Computed values

delta-AuSn by RPBE → unit-cell volume (Z = 2) 98.60 Å³
Li$_2$ScInTe$_4$ (space group Fdd2, orthorhombic) by PBEsol → unit cell volume 1635 Å³, number of formula units Z 8, volume per atom 25.55 Å³